compound & symmetry & method & Re εr at 633 nm wavelength & imaginary part of the dielectric function at 633 nm \\
\hline
Zr3Ir2PdZn2Al & Amm2 & r²SCAN & 6.7 & 22 \\